Calculated properties

With r²SCAN+U, we obtain for double perovskite Ca₂CoO₆Te an elastic constant C44 of 91.7 GPa, an elastic constant C55 of 70.8 GPa, an elastic constant C66 of 55.1 GPa, an elastic constant C15 of 4.7 GPa, an elastic constant C25 of -3.1 GPa and an elastic constant C35 of 6.9 GPa.

With r²SCAN, we obtain for FePt₉Sn₂ (P4/mmm, #123) an elastic constant C11 of 309 GPa, an elastic constant C12 of 193 GPa, an elastic constant C13 of 189 GPa, an elastic constant C33 of 305 GPa, an elastic constant C44 of 80.6 GPa and an elastic constant C66 of 87.8 GPa.

With r²SCAN, we obtain for Hf₂IrPd (C2/m, #12) an elastic constant C46 of -36.0 GPa.

Calculations on AgSO₄ (silver(II) sulphate) (I-4, #82) with r²SCAN yield an elastic constant C11 of 94.7 GPa, an elastic constant C12 of -1.8 GPa, an elastic constant C13 of 20.9 GPa, an elastic constant C33 of 27.7 GPa, an elastic constant C44 of 19.6 GPa and an elastic constant C66 of 30.4 GPa.

Calculations on Fe5B2P (I4/mcm) with r²SCAN yield an elastic constant C11 of 361 GPa, an elastic constant C12 of 129 GPa, an elastic constant C13 of 138 GPa, an elastic constant C33 of 316 GPa, an elastic constant C44 of 137 GPa and an elastic constant C66 of 138 GPa.

Calculations on C₉H₁₂LiNO₃ (P-1, #2) with r²SCAN+rVV10 yield an elastic constant C45 of -0.8 GPa, an elastic constant C46 of 0.6 GPa and an elastic constant C56 of -0.1 GPa.

With r²SCAN, we obtain for FePd6Au2 (C2/m) an elastic constant C46 of -2.4 GPa.

With r²SCAN+U, we obtain for Sr3CoO5 (I4/mcm) an elastic constant C11 of 137 GPa, an elastic constant C12 of 47.5 GPa, an elastic constant C13 of 68.0 GPa, an elastic constant C33 of 158 GPa, an elastic constant C44 of 59.8 GPa and an elastic constant C66 of 51.2 GPa.

Calculations on CdSeTeZn (I2₁2₁2₁, #24) with r²SCAN+rVV10 and r²SCAN yield an elastic constant C44 of 26.6 GPa, an elastic constant C55 of 26.9 GPa and an elastic constant C66 of 27.6 GPa.

With r²SCAN, we obtain for CoFe₄Ir₅ (Pmmm, #47) an elastic constant C11 of 417 GPa, an elastic constant C12 of 228 GPa, an elastic constant C13 of 92.6 GPa, an elastic constant C22 of 331 GPa, an elastic constant C23 of 235 GPa and an elastic constant C33 of 424 GPa.

With r²SCAN+rVV10, we obtain for Ba₃S₇Sn₂ (P2₁/c, #14) an elastic constant C46 of -1.0 GPa.

With r²SCAN+rVV10, we obtain for Y6Bi3As2Te (C2/m) an elastic constant C11 of 156 GPa, an elastic constant C12 of 23.4 GPa, an elastic constant C13 of 26.7 GPa, an elastic constant C22 of 124 GPa, an elastic constant C23 of 59.2 GPa and an elastic constant C33 of 120 GPa.

Calculations on AuCuInZr (F-43m, #216) with r²SCAN yield an elastic constant C11 of 153 GPa, an elastic constant C12 of 125 GPa and an elastic constant C44 of 62.3 GPa.

With r²SCAN, we obtain for Cu₃OPSe₃ (Cm, #8) an elastic constant C44 of 34.1 GPa, an elastic constant C55 of 29.7 GPa, an elastic constant C66 of 12.4 GPa, an elastic constant C15 of -7.0 GPa, an elastic constant C25 of -13.9 GPa and an elastic constant C35 of -9.4 GPa.

With r²SCAN, we obtain for AuNSr₂ (R3m, #160) an elastic constant C11 of 78.0 GPa, an elastic constant C12 of 34.0 GPa, an elastic constant C13 of 29.3 GPa, an elastic constant C33 of 91.4 GPa, an elastic constant C44 of 25.8 GPa and an elastic constant C14 of 0.4 GPa.

Calculations on PSc₃Se₂ (Immm, #71) with r²SCAN yield an elastic constant C44 of 47.4 GPa, an elastic constant C55 of 79.3 GPa and an elastic constant C66 of 44.7 GPa.

Calculations on Al₃Co₂Pd (P4/mmm, #123) with r²SCAN yield an elastic constant C11 of 268 GPa, an elastic constant C12 of 124 GPa, an elastic constant C13 of 131 GPa, an elastic constant C33 of 255 GPa, an elastic constant C44 of 126 GPa and an elastic constant C66 of 128 GPa.

With r²SCAN, we obtain for Ti6C2ON3 (C2/m) an elastic constant C46 of 11.6 GPa.

With r²SCAN+rVV10 and r²SCAN, we obtain for GaInMgSe₄ (I-4, #82) an elastic constant C11 of 49.2 GPa, an elastic constant C12 of 22.9 GPa, an elastic constant C13 of 32.4 GPa, an elastic constant C33 of 50.7 GPa, an elastic constant C44 of 28.0 GPa and an elastic constant C66 of 21.4 GPa.

With r²SCAN, we obtain for C₂SeTe₃Y₆ (C2/m, #12) an elastic constant C11 of 156 GPa, an elastic constant C12 of 35.6 GPa, an elastic constant C13 of 46.1 GPa, an elastic constant C22 of 154 GPa, an elastic constant C23 of 57.1 GPa and an elastic constant C33 of 142 GPa.

With r²SCAN, we obtain for antiperovskite CSc₃Sn an elastic constant C11 of 236 GPa, an elastic constant C12 of 43.6 GPa and an elastic constant C44 of 83.4 GPa.

Calculations on AgFS (P-1, #2) with r²SCAN yield an elastic constant C24 of 9.9 GPa, an elastic constant C25 of -2.8 GPa, an elastic constant C26 of 2.5 GPa, an elastic constant C34 of 9.7 GPa, an elastic constant C35 of 3.2 GPa and an elastic constant C36 of -3.5 GPa.

Calculations on CoGeSr (P4/nmm, #129) with r²SCAN+rVV10 yield an elastic constant C11 of 97.9 GPa, an elastic constant C12 of 3.0 GPa, an elastic constant C13 of 17.4 GPa, an elastic constant C33 of 27.4 GPa, an elastic constant C44 of 20.0 GPa and an elastic constant C66 of 37.9 GPa.

Calculations on Sr3RhCu (P21/m) with r²SCAN yield an elastic constant C46 of -3.1 GPa.